DFT results

Calculations on Sc4Pt3Sn (space group R-3m) with r2SCAN yield an electron occupation of the 5p subshell per tin atom of 3.2 and an EF-referenced center of mass of the occupied Sn 5p partial DOS of -3.28 eV.
Calculations on Ba2EuAlO5 (space group P21) with r2SCAN yield an electron occupation of the 5p subshell per barium atom of 5.9, an occupied Ba 5p band center relative to the valence band maximum of -11.93 eV, an electron occupation of the 5d subshell per europium atom of 1.3, an occupied Eu 5d band center relative to the valence band maximum of -3.03 eV, an electron occupation of the 4f subshell per europium atom of 6.2 and an occupied Eu 4f band center relative to the valence band maximum of -1.06 eV.
Calculations on CrF3·2H2O (space group P2_1/c) with r²SCAN+U+rVV10 yield an electron occupation of the 3d subshell per chromium atom of 3.9, an occupied Cr 3d band center relative to the valence band maximum of -1.95 eV, an electron occupation of the 2p subshell per oxygen atom of 5.0, an occupied O 2p band center relative to the valence band maximum of -4.40 eV, an electron occupation of the 1s subshell per hydrogen atom of 0.3 and an occupied H 1s band center relative to the valence band maximum of -7.25 eV.
Calculations on K2NpPuSe4 (space group P2/m) with r²SCAN+rVV10 yield an electron occupation of the 3p subshell per potassium atom of 6.0, an occupied K 3p band center relative to the valence band maximum of -14.47 eV, an electron occupation of the 6d subshell per neptunium atom of 1.9, an electron occupation of the 5f subshell per neptunium atom of 4.2, an occupied Np 5f band center relative to the valence band maximum of -0.73 eV and an electron occupation of the 6d subshell per plutonium atom of 2.0.
Calculations on YNi3Ga2 (space group Cmmm) with r2SCAN yield an electron occupation of the 4p subshell per gallium atom of 2.5 and an EF-referenced center of mass of the occupied Ga 4p partial DOS of -3.66 eV.
Calculations on Ca3Zn (space group Pnma) with r2SCAN yield an electron occupation of the 3d subshell per zinc atom of 10 and an EF-referenced center of mass of the occupied Zn 3d partial DOS of -7.27 eV.
With r²SCAN+rVV10, we obtain for KCuScSe3 (space group P21/m) an electron occupation of the 3p subshell per potassium atom of 6.0, an EF-referenced center of mass of the occupied K 3p partial DOS of -13.40 eV, an electron occupation of the 3d subshell per copper atom of 9.6, an EF-referenced center of mass of the occupied Cu 3d partial DOS of -2.44 eV, an electron occupation of the 3d subshell per scandium atom of 1.7 and an electron occupation of the 4p subshell per selenium atom of 4.8.
With r2SCAN, we obtain for Pd4Ag3Ga (space group I4/mmm) an electron occupation of the 4d subshell per palladium atom of 9.4, an EF-referenced center of mass of the occupied Pd 4d partial DOS of -2.51 eV, an electron occupation of the 4d subshell per silver atom of 9.8, an EF-referenced center of mass of the occupied Ag 4d partial DOS of -4.45 eV, an electron occupation of the 4s subshell per gallium atom of 1.3 and an EF-referenced center of mass of the occupied Ga 4s partial DOS of -6.77 eV.
Calculations on HfGa2Al (space group I-4m2) with r2SCAN yield an electron occupation of the 5d subshell per hafnium atom of 3.4, an EF-referenced center of mass of the occupied Hf 5d partial DOS of -2.25 eV, an electron occupation of the 4s subshell per gallium atom of 1.0, an EF-referenced center of mass of the occupied Ga 4s partial DOS of -6.29 eV, an electron occupation of the 4p subshell per gallium atom of 2.1 and an EF-referenced center of mass of the occupied Ga 4p partial DOS of -3.50 eV.
Calculations on Pt7InP2 (space group I4/mmm) with r2SCAN yield an electron occupation of the 5d subshell per platinum atom of 8.9, an EF-referenced center of mass of the occupied Pt 5d partial DOS of -3.92 eV, an electron occupation of the 5s subshell per indium atom of 1.1, an EF-referenced center of mass of the occupied In 5s partial DOS of -7.00 eV, an electron occupation of the 5p subshell per indium atom of 2.2 and an EF-referenced center of mass of the occupied In 5p partial DOS of -4.87 eV.
With r2SCAN, we obtain for CaYPd2Ga2 (space group P-3m1) an electron occupation of the 4p subshell per gallium atom of 2.4 and an EF-referenced center of mass of the occupied Ga 4p partial DOS of -2.21 eV.
Calculations on ZrCoIn (space group Pmma) with r2SCAN yield an electron occupation of the 4d subshell per zirconium atom of 3.1, an EF-referenced center of mass of the occupied Zr 4d partial DOS of -2.03 eV, an electron occupation of the 3d subshell per cobalt atom of 7.8, an EF-referenced center of mass of the occupied Co 3d partial DOS of -1.83 eV, an electron occupation of the 5s subshell per indium atom of 1.1 and an EF-referenced center of mass of the occupied In 5s partial DOS of -6.11 eV.
With r2SCAN, we obtain for Cs2K4Mg2O5 (space group C2/m) an electron occupation of the 5p subshell per cesium atom of 5.9, an occupied Cs 5p band center relative to the valence band maximum of -8.32 eV, an electron occupation of the 3p subshell per potassium atom of 6.0, an occupied K 3p band center relative to the valence band maximum of -12.57 eV, an electron occupation of the 2p subshell per oxygen atom of 5.4 and an occupied O 2p band center relative to the valence band maximum of -0.57 eV.
With r2SCAN, we obtain for In3GeO6 (space group Cmc21) an electron occupation of the 4p subshell per germanium atom of 1.0, an EF-referenced center of mass of the occupied Ge 4p partial DOS of -7.84 eV, an electron occupation of the 2p subshell per oxygen atom of 4.9 and an EF-referenced center of mass of the occupied O 2p partial DOS of -6.20 eV.
With r²SCAN+rVV10, we obtain for C5H6N3Br (space group P-1) an electron occupation of the 2p subshell per carbon atom of 2.5, an occupied C 2p band center relative to the valence band maximum of -5.62 eV, an electron occupation of the 1s subshell per hydrogen atom of 0.6, an occupied H 1s band center relative to the valence band maximum of -5.91 eV, an electron occupation of the 2p subshell per nitrogen atom of 3.5 and an occupied N 2p band center relative to the valence band maximum of -4.23 eV.
Calculations on C7H11Cl3O (space group P-1) with r²SCAN+rVV10 yield an electron occupation of the 3p subshell per chlorine atom of 5.1 and an occupied Cl 3p band center relative to the valence band maximum of -3.34 eV.
With r²SCAN+rVV10, we obtain for BaLaCuSe2S (space group Cmcm) an electron occupation of the 5p subshell per barium atom of 6.0, an occupied Ba 5p band center relative to the valence band maximum of -12.75 eV, an electron occupation of the 5d subshell per lanthanum atom of 1.9, an electron occupation of the 4f subshell per lanthanum atom of 0.2, an occupied La 4f band center relative to the valence band maximum of -1.40 eV and an electron occupation of the 3d subshell per copper atom of 9.8.
Calculations on Sr3Cu2Cd2P4 (space group P-3m1) with r2SCAN yield an electron occupation of the 3d subshell per copper atom of 9.8, an occupied Cu 3d band center relative to the valence band maximum of -3.11 eV, an electron occupation of the 4d subshell per cadmium atom of 10, an occupied Cd 4d band center relative to the valence band maximum of -9.51 eV, an electron occupation of the 3p subshell per phosphorus atom of 4.7 and an occupied P 3p band center relative to the valence band maximum of -2.99 eV.
Calculations on CuNiSnO4 (space group Imma) with r²SCAN+U yield an electron occupation of the 5p subshell per tin atom of 0.9, an occupied Sn 5p band center relative to the valence band maximum of -4.94 eV, an electron occupation of the 2p subshell per oxygen atom of 5.1 and an occupied O 2p band center relative to the valence band maximum of -3.46 eV.
With r2SCAN, we obtain for Ag5Zn2Ga5 (space group C2/m) an electron occupation of the 4p subshell per gallium atom of 2.4 and an EF-referenced center of mass of the occupied Ga 4p partial DOS of -3.55 eV.
With r2SCAN, we obtain for Ca2RuGaN (space group P4/mmm) an electron occupation of the 4d subshell per ruthenium atom of 7.1, an EF-referenced center of mass of the occupied Ru 4d partial DOS of -2.29 eV, an electron occupation of the 4s subshell per gallium atom of 1.6, an EF-referenced center of mass of the occupied Ga 4s partial DOS of -6.18 eV, an electron occupation of the 4p subshell per gallium atom of 2.7 and an EF-referenced center of mass of the occupied Ga 4p partial DOS of -1.65 eV.
With r2SCAN, we obtain for Ca2MnCu3Ge4 (space group P-4m2) an electron occupation of the 4p subshell per germanium atom of 3.5 and an EF-referenced center of mass of the occupied Ge 4p partial DOS of -2.90 eV.
Calculations on YCo12B6 (space group R-3m) with r2SCAN yield an electron occupation of the 4d subshell per yttrium atom of 2.0, an EF-referenced center of mass of the occupied Y 4d partial DOS of -2.96 eV, an electron occupation of the 3d subshell per cobalt atom of 7.8, an EF-referenced center of mass of the occupied Co 3d partial DOS of -2.33 eV, an electron occupation of the 2p subshell per boron atom of 2.7 and an EF-referenced center of mass of the occupied B 2p partial DOS of -4.43 eV.
Calculations on Ca2(O2)F5 (space group Cmmm) with r2SCAN yield an electron occupation of the 2p subshell per oxygen atom of 3.4, an occupied O 2p band center relative to the valence band maximum of -7.04 eV, an electron occupation of the 2p subshell per fluorine atom of 5.7 and an occupied F 2p band center relative to the valence band maximum of -1.24 eV.